- Lu2MoO6 (I-42m, #121): r²SCAN max. longitudinal piezo coefficient e 0.30 C/m², maximum d33 over all directions 3.2 pC/N, maximum piezoelectric strain constant in shear 7.7 pC/N, magnitude of dh 0.0 pC/N, longitudinal piezoelectric g constant maximised over direction 31.2 mV m/N, maximum k_t² 0.4 %
- Ga3VO7 (R3m, #160): r²SCAN max. longitudinal piezo coefficient e 0.55 C/m², maximum d33 over all directions 4.4 pC/N, maximum piezoelectric strain constant in shear 8.0 pC/N, magnitude of dh 1.5 pC/N, longitudinal piezoelectric g constant maximised over direction 46.4 mV m/N, maximum k_t² 1.5 %
- Ag2BeSnS4 (I-42m, #121): r²SCAN max. longitudinal piezo coefficient e 0.21 C/m², maximum d33 over all directions 3.6 pC/N, maximum piezoelectric strain constant in shear 7.6 pC/N, magnitude of dh 0.0 pC/N, longitudinal piezoelectric g constant maximised over direction 42.8 mV m/N, maximum k_t² 0.5 %
- SrCuF4 (Cmc2_1, #36): r²SCAN and HSE06 max. longitudinal piezo coefficient e 0.36 C/m², maximum d33 over all directions 8.2 pC/N, maximum piezoelectric strain constant in shear 21.2 pC/N, magnitude of dh 1.0 pC/N, longitudinal piezoelectric g constant maximised over direction 89.9 mV m/N, maximum k_t² 1.6 %